Calculated properties

| formula | space group | case | method | remark | result |
|---|---|---|---|---|---|
| TiSiO4 | F-43m | self-trapped hole | r2SCAN | - | polaron binding energy 0.41 eV; level energy relative to the VBM (E − E_VBM) 1.15 eV; lattice distortion energy 0.74 eV |
| cubic AgBa2Sb | #225 | self-trapped hole polaron | r²SCAN+rVV10 | no self-trapped carrier was found | polaron binding energy 0.00 eV |
| monoclinic lanthanum zinc titanate (La2ZnTiO6) | #14 | self-trapped hole polaron | r2SCAN | - | polaron binding energy 0.32 eV; level energy relative to the VBM (E − E_VBM) 1.04 eV; lattice distortion energy 0.72 eV |